Simulation summary

| Crystal | Symmetry | Method | Remark | Average distance from Mo to its 6 nearest neighbors [Å] | Average distance from Cr to its 6 nearest neighbors [Å] |
|---|---|---|---|---|---|
| Li3Cr2MoO6 | C2/m, #12 | r²SCAN | doubtful | 2.110 | 2.002 |